DFT results

Compound  Space group  Theory  Result
Cs2SeOF4  #63  r2SCAN meta-GGA  electron occupation of the 5p subshell per cesium atom 6.0; occupied Cs 5p band center relative to the valence band maximum -5.44 eV; electron occupation of the 4p subshell per selenium atom 2.0; occupied Se 4p band center relative to the valence band maximum -4.51 eV; electron occupation of the 2p subshell per oxygen atom 4.8; occupied O 2p band center relative to the valence band maximum -1.49 eV
La2Rh5Zn2Sn  #127  r2SCAN meta-GGA  electron occupation of the 5d subshell per lanthanum atom 2.3; centre of gravity of the occupied La 5d states with respect to the Fermi energy -2.80 eV; electron occupation of the 4f subshell per lanthanum atom 0.3; centre of gravity of the occupied La 4f states with respect to the Fermi energy -1.79 eV; electron occupation of the 4d subshell per rhodium atom 8.5; centre of gravity of the occupied Rh 4d states with respect to the Fermi energy -2.06 eV
C14 Laves phase ZrFe2  -  r2SCAN meta-GGA  electron occupation of the 4d subshell per zirconium atom 3.2; centre of gravity of the occupied Zr 4d states with respect to the Fermi energy -2.28 eV; electron occupation of the 3d subshell per iron atom 6.7; centre of gravity of the occupied Fe 3d states with respect to the Fermi energy -2.57 eV
YZrGa4  #119  r2SCAN meta-GGA  electron occupation of the 4d subshell per yttrium atom 2.1; centre of gravity of the occupied Y 4d states with respect to the Fermi energy -2.27 eV; electron occupation of the 4d subshell per zirconium atom 3.0; centre of gravity of the occupied Zr 4d states with respect to the Fermi energy -1.68 eV; electron occupation of the 4s subshell per gallium atom 0.9; centre of gravity of the occupied Ga 4s states with respect to the Fermi energy -7.62 eV